Simulation summary

monoclinic Fe2 Ge4 In1 Y4 (C2/m) | r2SCAN meta-GGA | volume of the conventional unit cell (Z = 2) 449.2 Å³
zinc-blende BeS (F-43m) | HSE06 hybrid DFT | volume of the conventional unit cell (Z = 4) 114.4 Å³ | volume per atom 14.30 Å³